Task: estimate the r2SCAN+rVV10 result for PbV2O6 (space group No. 12).
Answer: isochoric heat capacity (50 K) 38.7 J/(mol K), isochoric heat capacity (100 K) 81.0 J/(mol K), isochoric heat capacity (200 K) 136.8 J/(mol K), isochoric heat capacity (298 K) 167.4 J/(mol K), isochoric heat capacity (600 K) 204.3 J/(mol K) and isochoric heat capacity (1000 K) 216.9 J/(mol K)

Q: What does r2SCAN+U give for CaV2O5 (space group Pmmn)?
A: The isochoric heat capacity (50 K) is 16.0 J/(mol K), the isochoric heat capacity (100 K) is 55.2 J/(mol K), the isochoric heat capacity (200 K) is 114.4 J/(mol K), the isochoric heat capacity (298 K) is 146.4 J/(mol K), the isochoric heat capacity (600 K) is 181.6 J/(mol K) and the isochoric heat capacity (1000 K) is 192.8 J/(mol K).

Task: estimate the r²SCAN result for Heusler Co2MnSb (space group Fm-3m).
Answer: isochoric heat capacity (50 K) 17.2 J/(mol K), isochoric heat capacity (100 K) 55.2 J/(mol K), isochoric heat capacity (200 K) 84.4 J/(mol K), isochoric heat capacity (298 K) 92.4 J/(mol K), isochoric heat capacity (600 K) 98.0 J/(mol K) and isochoric heat capacity (1000 K) 99.2 J/(mol K)

Q: What does r2SCAN+rVV10 give for BaP15 (space group P-1)?
A: The isochoric heat capacity (50 K) is 77 J/(mol K), the isochoric heat capacity (100 K) is 166 J/(mol K), the isochoric heat capacity (200 K) is 290 J/(mol K), the isochoric heat capacity (298 K) is 341 J/(mol K), the isochoric heat capacity (600 K) is 382 J/(mol K) and the isochoric heat capacity (1000 K) is 394 J/(mol K).